Calculated properties

Ga4As3Bi [Amm2] by AM05 => unit cell volume (16 atoms) 399.4 Å³